* Ag3SbSe4 (space group I-42m): r2SCAN+rVV10 sunlight absorbed by an opaque piece 71 %, daylight through a 10 nm film 64 %, width of hyperbolic range 0.00 eV, mean interband ε2 from 800 to 2500 nm 7.4
* telluronevskite (Bi3TeSe2) (space group P-3m1): r2SCAN+rVV10 sunlight absorbed by an opaque piece 47 %, daylight through a 10 nm film 12 %, width of hyperbolic range 0.00 eV, mean interband ε2 from 800 to 2500 nm 16
* MnAuSb (space group F-43m): DFT-r2SCAN sunlight absorbed by an opaque piece 50 %, daylight through a 10 nm film 23 %, mean interband ε2 from 800 to 2500 nm 21
* Sr2AuAs2 (space group C2/m): r2SCAN+rVV10 sunlight absorbed by an opaque piece 62 %, daylight through a 10 nm film 33 %, width of hyperbolic range 0.00 eV, mean interband ε2 from 800 to 2500 nm 4.5